Computed values

r2SCAN gives orthorhombic ThWB$_{4}$ in Cmmm a conventional cell volume (24 atoms) of 272.8 Å³.
MACE-MPA-0 (machine-learned potential) gives tetragonal FeIr$_{4}$Zn$_{2}$Sn in P4/mmm (remark: doubtful: it relaxed to a cell whose proportions differ from the given one's by over 8%) a conventional cell volume (Z = 1) of 117.9 Å³.